Simulation summary

1. LiPd2Cu in P4/mmm: GGA-PBEsol phonon contribution to the resistivity at T = 300 K along the best-conducting axis 5.77 uOhm cm, ratio of the largest to the smallest principal resistivity 1.03, ρph(77 K) from Ziman's resistivity formula 1.09 uOhm cm, phonon-limited temperature coefficient of resistivity α (300 K) 0.36 % per K, electron mean free time in the Drude model at 300 K 29.8 fs, ħω_p (PBEsol) 5.32 eV